First-principles data

We ran HSE06 on tetragonal TaLiNa2S4 [P-42m] and found that its cell volume V is 291.5 Å³ and its number of formula units Z is 1.
We ran PET-OMat-S (machine-learned potential) on tetragonal ordered Ni2Zn0.5Cd0.5O4 [I-4] and found that its unit cell volume is 303.8 Å³, its number of atoms in the cell is 28 and its volume per atom is 10.85 Å³.
When trigonal Al2Ge [P-3m1] is calculated with BEEF-vdW, the volume of the unit cell (Z = 1) is 58.72 Å³ and the volume per atom is 19.57 Å³.
We ran PBE on cubic Ru [Fm-3m] and found that its volume of the conventional unit cell (4 atoms) is 55.80 Å³.
When orthorhombic Fe5B6 [Cmmm] is calculated with r2SCAN, the unit-cell volume is 173.1 Å³ and the number of atoms in the cell is 22.
When monoclinic TlAuC4N4 [C2/m] is calculated with r2SCAN, the unit cell volume is 415.0 Å³ and the number of formula units Z is 2.
We ran r2SCAN on triclinic La2SiO4 [P-1] and found that its unit-cell volume is 683.3 Å³ and its number of formula units Z is 6.
When rhombohedral LaSbAl2O6 [R3] is calculated with PBEsol, the unit cell volume (hexagonal axes) is 326.6 Å³, the number of formula units Z is 3 and the volume per atom is 10.89 Å³.
We ran r2SCAN+rVV10 on fluorite-type LaH2 [Fm-3m] and found that its conventional cell volume (Z = 4) is 180.0 Å³ and its volume per atom is 15.00 Å³.
When MgSn2Bi2 [Cmc21] is calculated with PET-MAD-S 1.6 (machine-learned potential) (remark: doubtful), the unit-cell volume is 572.8 Å³ and the number of formula units Z is 4.
When Cu2Sb [I4/mmm] is calculated with r2SCAN, the volume of the conventional unit cell (Z = 4) is 193.3 Å³.
When rhombohedral Ba3Sb2O8 [R-3m] is calculated with HSE06, the volume of the conventional unit cell (hexagonal axes, 39 atoms) is 687.7 Å³.
When trigonal NbTaC2 [P-3m1] is calculated with PBE, the volume of the conventional unit cell is 47.76 Å³ and the number of formula units Z is 1.
When tetragonal Al2Ga2PSb3 [P-4m2] is calculated with PET-OMAD-S (machine-learned potential), the volume of the unit cell is 212.0 Å³ and the number of formula units Z is 1.
When Li2HPS4 [P1] is calculated with PET-OMAD-S (machine-learned potential), the cell volume V is 144.7 Å³ and the number of formula units Z is 1.
When FePt5 [Cmmm] is calculated with PET-OMat-S (machine-learned potential), the volume of the unit cell (12 atoms) is 181.6 Å³.